First-principles data

We ran PBEsol+DMFT on Zr3NbSi2C2 (#156) and found that its Sommerfeld coefficient is 11.464 mJ/(mol K²).